[a learned potential, harmonic, at constant volume, on a structure that the potential relaxed and DFT didn't] trisodium phosphate (Na3PO4) in #11: harmonic heat capacity at 298 K by a learned potential = 145.6 J/(mol K); vs experiment: Na3PO4 (tetragonal, P-421c): heat capacity = 153.47 J/(mol K) (298 K)
[PET-OMAD-S (machine-learned potential)] Mo2Al3 in I4/mmm: lowest zone-center optical phonon frequency (negative if imaginary) = 135.1 cm-1, linear CTE α_avg (300 K) = 8.717 ppm/°C, overall Grueneisen parameter (T = 300 K) = 1.546, constant-pressure heat capacity (Cp) at 300 K = 112.40 J/(mol K), S at 298.15 K = 125.10 J/(mol K)
[PBEsol, quasi-harmonic to first order, at constant pressure, with the electrons' part, if any] Cs₂NaIrF₆ in #225: molar heat capacity Cp at 300 K using the PBEsol functional = 233 J/(mol K)
[PET-OMAD-S (machine-learned potential)] LiAg in #166: linear CTE α_avg (300 K) = 34.27 ppm/°C, overall Grueneisen parameter (T = 300 K) = 2.004, constant-pressure heat capacity (Cp) at 300 K = 47.20 J/(mol K), S at 298.15 K = 67.66 J/(mol K)
[r²SCAN, harmonic] SrHgS₂ in #12, element: Sr: edge wavenumber ratio ν_high/ν_low for the first gap in the r2SCAN lattice vibration spectrum (1 in the absence of a gap) = 1.4, DFT-r2SCAN zero point energy = 28.6 meV per atom, vibrational entropy S_vib at 298 K (r2SCAN) = 160.8 J/(mol K), harmonic heat capacity at 298 K by r2SCAN = 93.6 J/(mol K), mean vibration frequency of strontium atoms with the r²SCAN meta-GGA = 112 cm-1
[GGA-PBEsol] ScAg₂ in #139: lowest zone-center optical phonon frequency (negative if imaginary) = 129.9 cm-1, linear CTE α_avg (300 K) = 13.46 ppm/°C, basal-plane linear expansion coefficient α⊥ at 300 K = 12.88 ppm/°C, linear thermal expansion coefficient parallel to the c axis at 300 K = 14.61 ppm/°C, overall Grueneisen parameter (T = 300 K) = 1.888, constant-pressure heat capacity (Cp) at 300 K = 74.16 J/(mol K)
[self-consistent phonons (a learned potential corrected by r²SCAN, on DFT's structure as the potential relaxed it when warm)] SrMgAsH in #156, temperature: 300: vibrational contribution to the free energy at 300 K by SCPH with an interatomic potential corrected to the r2SCAN level = 19.5 meV per atom, lattice vibrational entropy at T = 300 K (SCPH, ML force field corrected to r2SCAN) = 108.8 J/(mol K), dynamical stabilization temperature (SCPH, r2SCAN-corrected potential) = 0.0 K
[a learned potential, harmonic, on a structure that the potential relaxed and DFT didn't] ScOsSn in #189, element: Sn: edge ratio ν_high/ν_low of the lowest-lying vibrational band gap predicted by an ML potential (1 for a gapless spectrum) = 1, zero-point vibrational energy (ZPVE) from a machine-learning interatomic potential = 29.2 meV per atom, vibrational entropy at 298 K from a machine-learning potential = 103.5 J/(mol K), tin phonon band centre from a machine-learned interatomic potential = 150 cm-1, MLIP-predicted per-axis RMS thermal displacement of Sn atoms at 298 K = 0.068 angstrom
[r²SCAN, harmonic] Li3Ge in Fm-3m: edge wavenumber ratio ν_high/ν_low for the first gap in the r2SCAN lattice vibration spectrum (1 in the absence of a gap) = 1.34, DFT-r2SCAN zero point energy = 48.8 meV per atom, vibrational entropy S_vib at 298 K (r2SCAN) = 98.0 J/(mol K)
[r²SCAN+rVV10, harmonic] PdPtBr₄ in #148: edge wavenumber ratio ν_high/ν_low for the first gap in the r2SCAN lattice vibration spectrum (1 in the absence of a gap) = 1.04, DFT-r2SCAN zero point energy = 25.2 meV per atom, vibrational entropy S_vib at 298 K (r2SCAN) = 243.0 J/(mol K)
[PBEsol, quasi-harmonic to first order, at constant pressure, with the electrons' part, if any] LuFe₂B₆ in #71: molar heat capacity Cp at 300 K using the PBEsol functional = 149.4 J/(mol K)
[a learned potential, harmonic, at constant volume, on a structure that the potential relaxed and DFT didn't] Lu2MgSe4 in Imma, element: Mg: harmonic heat capacity at 298 K by a learned potential = 167.3 J/(mol K)